Calculated properties

Formula, System, Method, Remark, Result
GaO glass (atomic ratio Ga:O = 40:60), point defect Sb_Ga, HSE06 hybrid DFT, this method failed its lab check; a learned potential made the glass, site-to-site standard deviation of the ε(+2/+1) transition level relative to the valence band maximum 0.28 eV; site-to-site standard deviation of the ε(+1/0) transition level relative to the valence band maximum 0.19 eV; site-to-site standard deviation of the ε(+2/0) transition level relative to the valence band maximum 0.09 eV
HfO glass (atomic ratio Hf:O = 33.3:66.7), point defect Te_Hf, HSE06 hybrid DFT, this method failed its lab check; a learned potential made the glass, site-to-site standard deviation of the ε(+2/+1) transition level relative to the valence band maximum 0.32 eV; site-to-site standard deviation of the ε(+1/0) transition level relative to the valence band maximum 0.16 eV; site-to-site standard deviation of the ε(0/-1) transition level relative to the valence band maximum 0.50 eV; site-to-site standard deviation of the ε(+2/0) transition level relative to the valence band maximum 0.23 eV
amorphous Al2O3, As on Al's site, HSE06 hybrid DFT, this method failed its lab check; a learned potential made the glass, site-to-site standard deviation of the ε(+2/+1) transition level relative to the valence band maximum 0.59 eV; site-to-site standard deviation of the ε(+1/0) transition level relative to the valence band maximum 0.53 eV; site-to-site standard deviation of the ε(0/-1) transition level relative to the valence band maximum 0.64 eV; site-to-site standard deviation of the ε(+2/0) transition level relative to the valence band maximum 0.54 eV
ZnSnO glass (atomic ratio Zn:Sn:O = 20:20:60), point defect Zr_Sn, HSE06 hybrid DFT, this method failed its lab check; a learned potential made the glass, site-to-site standard deviation of the ε(+1/0) transition level relative to the valence band maximum 0.12 eV
ZrAlO glass (atomic ratio Zr:Al:O = 18.2:18.2:63.6), point defect Nb_Al, HSE06 hybrid DFT, this method failed its lab check; a learned potential made the glass, site-to-site standard deviation of the ε(+2/+1) transition level relative to the valence band maximum 0.31 eV; site-to-site standard deviation of the ε(+1/0) transition level relative to the valence band maximum 0.34 eV; site-to-site standard deviation of the ε(0/-1) transition level relative to the valence band maximum 0.35 eV; site-to-site standard deviation of the ε(+1/-1) transition level relative to the valence band maximum 0.22 eV
AlHfO glass (atomic ratio Al:Hf:O = 25:12.5:62.5), point defect Sn_Al, HSE06 hybrid DFT, this method failed its lab check; a learned potential made the glass, site-to-site standard deviation of the ε(+1/0) transition level relative to the valence band maximum 0.37 eV; site-to-site standard deviation of the ε(0/-1) transition level relative to the valence band maximum 0.48 eV; site-to-site standard deviation of the ε(+1/-1) transition level relative to the valence band maximum 0.21 eV
WO glass (atomic ratio W:O = 25:75), point defect Co_W, HSE06 hybrid DFT, this method failed its lab check; a learned potential made the glass, site-to-site standard deviation of the ε(0/-1) transition level relative to the valence band maximum 0.67 eV; site-to-site standard deviation of the ε(-2/-3) transition level relative to the valence band maximum 0.56 eV; site-to-site standard deviation of the ε(-3/-4) transition level relative to the valence band maximum 0.64 eV; site-to-site standard deviation of the ε(0/-2) transition level relative to the valence band maximum 0.43 eV; site-to-site standard deviation of the ε(-1/-3) transition level relative to the valence band maximum 0.40 eV; site-to-site standard deviation of the ε(0/-3) transition level relative to the valence band maximum 0.44 eV
ZrSiO glass (atomic ratio Zr:Si:O = 16.7:16.7:66.7), point defect Cl_O, HSE06 hybrid DFT, this method failed its lab check; a learned potential made the glass; the carrier often lies away from the defect, site-to-site standard deviation of the ε(+1/-1) transition level relative to the valence band maximum 0.38 eV